Computed values

r²SCAN+U+rVV10 gives rhombohedral PuCo$_{2}$CsCl$_{8}$ [R32, no. 155] a m*$_{DOS}$ (electrons) of 25 m_e, an effective density of states in the conduction band at 300 K of 3.2e+21 cm^-3, a ΔE to next CB (same spin) of 0.00 eV, an exchange splitting between the conduction band minima of the two spin channels of 1.56 eV, a density-of-states mass m$_{d}$* for holes of 19 m_e and a VB effective density of states at 300 K of 2e+21 cm^-3.

r²SCAN+rVV10 shifted to the HSE06 gap gives monoclinic Cs$_{2}$GeB$_{4}$S$_{9}$ [C2, no. 5] a static refractive index n(0) of 2.06, an ε$_{∞}$ of 4.26, a refractive index n (λ = 589 nm) of 2.14, a Δn (long-wavelength limit) of 0.102, a birefringence value (Δn) at λ = 589 nm of 0.113 and an Abbe coefficient of 19.